Computed values

Crystal	Symmetry	Method	Volume [Å³/atom]
Pb5ZnTe6	C2/m	DFT-PBEsol	32
strontium manganese oxide Sr4MnO5	R-3m	r2SCAN+U	17